First-principles data

monoclinic HgPb2S2Cl2 [C2/m], +3% biaxial strain in the (001) plane
functional: HSE06
computed VBM–CBM gap: 2.95 eV

trigonal cesium yttrium cadmium chloride CsYCdCl6 [P312]
functional: HSE06
computed E_g (direct): 5.578 eV

tetragonal barium palladium ruthenium oxide Ba2PdRuO6 [I4/m]
functional: HSE06
computed smallest direct gap: 0.50 eV

tetragonal Ca-Y-Rh compound CaY2Rh3 [P4/mmm]
functional: r2SCAN
ΔE_f: -0.72 eV/atom

Sc2Ir5ZnSi2 [P4/mbm]
functional: r2SCAN
volume-normalised absorption cross-section of a small spherical particle in water over 400–700 nm: 15 μm²/μm³
volume-normalised absorption cross-section of a small spherical particle in water over 700–1350 nm: 3.7 μm²/μm³

hexagonal Sr-Ni-Pd-Sn compound SrNiPdSn [P-6m2]
functional: SevenNet-0 (machine-learned potential)
remark: without LO-TO splitting
highest optical phonon frequency at Γ: 189 cm⁻¹

Fe3GeC [Cmcm]
functional: r2SCAN
2p orbital population per C atom (occupied states): 3.4
carbon 2p band centre (filled states only, Fermi level at zero): -5.83 eV

orthorhombic lead plutonium oxide PbPuO4 [Pbcm]
functional: r2SCAN
shortest Pu–O bond length: 1.85 Å
shortest Pb–O bond length: 2.45 Å